Within r2SCAN+DMFT at 600 K, YCu2O4 (space group C2/c) is found to have a smaller of the magnetic-ion shares of the valence and conduction band edge states in DMFT, taken as 0 when no gap exists or a wide band sets it of 6 %.